DFT results

We ran RPBE on GaNbC2 (P63mc, No. 186) and found that its cell volume V is 111.7 Å³, its number of formula units Z is 2 and its volume per atom is 13.96 Å³.
When Cs2LiCo(CN)6 (Fm-3m, No. 225) is calculated with r2SCAN meta-GGA, the cell volume is 1146 Å³ and the number of formula units Z is 4.
When Ti3GeO8 (C222, No. 21) is calculated with DFT-LDA, the volume of the unit cell is 260.8 Å³ and the number of atoms in the cell is 24.
We ran DFT (PBEsol) on Mg3Hg3S4Te2 (P3m1, No. 156) and found that its cell volume is 325.8 Å³ and its number of atoms in the cell is 12.
We ran r²SCAN+rVV10 on PtI3Cl (P-1, No. 2) and found that its cell volume V (10 atoms) is 323.6 Å³.
When CsKCd2SPo2 (Cm, No. 8) is calculated with DFT (PBEsol), the unit cell volume (Z = 2) is 503.3 Å³ and the volume per atom is 35.95 Å³.
We ran EAM (force field) on PtAu (R-3m, No. 166) and found that its unit cell volume (hexagonal axes) is 95.73 Å³ and its number of formula units Z is 3.
We ran PET-OMat-S (machine-learned potential) on NbMoCr4 (F-43m, No. 216) and found that its cell volume V is 325.0 Å³ and its number of atoms in the cell is 24.
When ZnIn2Se4 (zinc indium selenide) (P-42m, No. 111) is calculated with PBEsol+D3(BJ), the unit cell volume (Z = 1) is 176.9 Å³.
When InI (indium monoiodide) (Fm-3m, No. 225) is calculated with HSE06 hybrid DFT, the volume of the unit cell (8 atoms) is 349.3 Å³ and the volume per atom is 43.66 Å³.
When Co2Pt2TiGe (P-6m2, No. 187) is calculated with MACE-MPA-0 (machine-learned potential), the cell volume (Z = 1) is 85.09 Å³ and the volume per atom is 14.18 Å³.
When HgGaSe2 (I4/mcm, No. 140) is calculated with DFT (PBEsol), the volume of the conventional unit cell (16 atoms) is 368.6 Å³.